Task: estimate the DFT-r2SCAN result for Pd9Hf2Sc (P4/mmm).
Answer: V/N 15.7 Å³ per atom

Task: estimate the r²SCAN+U result for PtNiO4 (Cmmm).
Answer: phonon band center 395 cm⁻¹, Debye temperature from the mean phonon frequency 758 K, largest phonon band gap 23 cm⁻¹, energy of zero-point lattice vibrations 73.5 meV/atom and specific heat cv at 298 K 0.342 kJ/(kg K)

Q: What does DFT-r2SCAN give for GaFeMn (Pnma)?
A: The shortest Fe–Ga bond length is 2.43 Å and the shortest Mn–Fe bond length is 2.58 Å.

Task: estimate the HSE06 with spin–orbit coupling result for conduction-band electrons in Tl3AsO4 (P6_3).
Answer: S (300 K, doping 1e+18 cm⁻³) -433 μV/K, S (300 K, doping 1e+19 cm⁻³) -258 μV/K, S (300 K, doping 1e+20 cm⁻³) -170 μV/K and S (300 K, doping 1e+21 cm⁻³) -64 μV/K

Q: What does r²SCAN+rVV10 give for LaHBr2 (P6_3/mmc)?
A: The E_form is -1.83 eV/atom.

Q: What does DFT-r2SCAN give for half-Heusler SnCoNb (remark: signs depend on the cell's orientation)?
A: The ionic contribution to the electro-optic coefficient r41 is -0.99 pm/V.

Task: estimate the r²SCAN+rVV10 result for KTlPu2Br8 (P2/m).
Answer: E_form -1.72 eV/atom

Task: estimate the DFT-r2SCAN result for L12 GaFe3.
Answer: dω/dP of the highest-frequency phonon 3.3 cm-1/GPa, γi of the highest-frequency mode 1.86, lowest Grüneisen parameter among modes from 50 cm-1 upward 1.58 and B 173 GPa

Q: What does r²SCAN+rVV10 give for CoGa3(001) on a Ti3InN(100) substrate?
A: The W_sep is 3.33 J/m^2, the minimum distance across the interface d_min is 2.28 Å and the ΔΦ (CoGa3 relative to Ti3InN) is 1.10 eV.

Task: estimate the DFT-r2SCAN result for Al4ZrC4 (P-3m1).
Answer: per-atom electron population of the occupied Zr(4d) states 2.7, per-atom electron population of the occupied Al(3p) states 1.5, per-atom electron population of the occupied C(2p) states 3.8 and C 2p-band center vs. EF (occupied states) -2.82 eV

Task: estimate the DFT-r2SCAN result for LuO3 (Cmcm) (ε_biax = +2% in the (001) plane).
Answer: lowest Γ-point phonon frequency excluding acoustic modes (imaginary reported as negative) -258.6 cm⁻¹

Task: estimate the r²SCAN with HSE06 band edges result for a F-for-O substitution in TaLi7O6 (R3) (9b position, fractional coordinates 0.05, 0.68, 0.09, optimal growth conditions for forming the defect).
Answer: ΔEf(q = +1) with the Fermi energy at the VBM -3.25 eV, ΔEf(q = 0) with the Fermi energy at the VBM 1.97 eV and ΔEf(q = -1) with the Fermi energy at the VBM 8.21 eV

Task: estimate the DFT-r2SCAN result for the (100) face of HgGeSiO5 (C2/c).
Answer: γ_surf 0.53 J/m^2

Q: What does HSEsol give for BaZn3Al4 (P4/mmm)?
A: The computed electronic band gap is 0.00 eV.

Q: What does r²SCAN+rVV10 give for CaSb2S4 (C2)?
A: The E_form is -0.87 eV/atom.

Task: estimate the DFT-r2SCAN result for Sr2ZnN2 (I4/mmm) (at 600 K).
Answer: a-axis phonon thermal conductivity κph 3.2 W/(m·K), κL,b 3.2 W/(m·K) and κL,c 4.1 W/(m·K)

Q: What does DFT-r2SCAN give for WLaN3 (R3c)?
A: The r2SCAN-BTE phonon thermal conductivity at 300 K, maximised over all directions is 7.80 W/(m·K).

Task: estimate the DFT-HSE06 result for the (11-20) face of ordered Mg0.5Zn0.5Se (P3m1) (MgZnSe2 termination above MgZnSe2, from the bulk band edges).
Answer: surface ionization energy 6.49 eV

Task: estimate the DFT-HSE06 result for the (0001) face of Fe2BP3O12 (P6_3/m) (Fe termination above 3 O, from the bulk band edges).
Answer: CBM depth below vacuum 2.88 eV

Q: What does OFR2 give for Sn2Si9C (P3m1)?
A: The electronic density of states near the Fermi level (within about 0.4 eV) is 0.162 states/eV per atom.

Q: What does DFT-r2SCAN give for PrSbTe (P4/nmm)?
A: The E_form is -1.39 eV/atom.

Task: estimate the DFT-HSE06 result for the La–Ti complex (La_Hf–Ti_Hf) in zircon-type HfSiO4.
Answer: (−/2−) level relative to the valence band maximum 4.10 eV, (−/2−) level's depth below the conduction band minimum 3.14 eV, (2−/3−) level relative to the valence band maximum 6.62 eV and (2−/3−) level's depth below the conduction band minimum 0.62 eV

Q: What does r²SCAN+rVV10 give for AgSbSCl2 (Cmcm)?
A: The intralayer electron effective mass is 0.25 mₑ, the electron effective mass for density of states calculations is 0.83 mₑ, the effective DOS Nc (T = 300 K) is 1.9e+19 cm^-3, the energy distance from the lowest conduction band to the next is 0.78 eV, the effective hole mass is 1.2 mₑ and the effective hole mass in the layer plane is 1.5 mₑ.

Q: What does DFT-r2SCAN give for InMn2Ge (P4/mmm) (remark: doubtful: it relaxed to a cell whose proportions differ from the given one's by over 8%)?
A: The computed electronic band gap is 0.00 eV.

Q: What does r²SCAN+U give for FeMnLa2O6 (P-1)?
A: The ΔE_hull is 44 meV/atom and the crystallographic density Dx is 6.74 g/cm3.

Q: What does DFT-r2SCAN give for Tl4CdSb4Te (R3m)?
A: The lowest Γ-point phonon frequency excluding acoustic modes (imaginary reported as negative) is 17.93 cm⁻¹.

Q: What does LAK give for terbium iron garnet (Fe5Tb3O12)?
A: The shear modulus of a randomly oriented polycrystal is 77.7 GPa, the orientation-averaged Young's modulus is 201 GPa, the isotropic transverse contraction ratio is 0.292, the C11 is 265 GPa, the C12 is 109 GPa and the C13 is 109 GPa.

Q: What does r²SCAN with HSE06 band edges give for a vacant O site in orthorhombic TiCaO3 (growth environment most conducive to this defect, lattice site 4c (0.48, 0.25, 0.58)) (remark: further charges may be stable; By its imaginary polar vibration the perfect crystal would distort at 0 K, and these numbers are for the undistorted form)?
A: The midgap formation energy is -2.69 eV.

Q: What does r²SCAN+rVV10 give for C12H32N2O9 (C2)?
A: The C11 is 47.4 GPa, the C12 is 17.7 GPa, the C13 is 9.6 GPa, the C22 is 40.2 GPa, the C23 is 7.8 GPa and the C33 is 16.4 GPa.

Q: What does DFT-r2SCAN give for In2NiPd (P4/mmm)?
A: The intrinsic resistivity at 300 K is 9.8 micro-ohm cm.

Q: What does r²SCAN with HSE06 band edges give for a native Sn interstitial in Sn2TiO4 (P4_2/mbc) (remark: further charges may be stable)?
A: The 300 K emission peak width (FWHM) for capture of a CBM electron by the +4 charge state is 0.42 eV.

Task: estimate the r²SCAN+rVV10 result for K4HCl3 (Cmmm).
Answer: ΔE_hull 15 meV/atom, energy of cohesion 3.02 eV/atom and crystallographic density Dx 1.90 g/cm3